First-principles data

r²SCAN gives intermetallic Sc$_4$RuCu$_2$In (R$\bar{3}$m) a field gradient Vzz (Ru) of 4.48 ×10²¹ V/m², a field gradient's asymmetry (Ru) of 0.00, a quadrupole coupling size (Ru) of 49.8 MHz, a highest NQR line (Ru) of 14.9 MHz, a field gradient Vzz (Cu) of -0.66 ×10²¹ V/m² and a field gradient's asymmetry (Cu) of 0.00.
r²SCAN predicts that the barium ruthenium oxide Ba$_3$RuO$_6$ (C2/m) has a mean Bader basin volume (Ba) of 23.8 Å³, a mean Bader basin volume (Ru) of 9.3 Å³ and a mean Bader basin volume (O) of 14.4 Å³.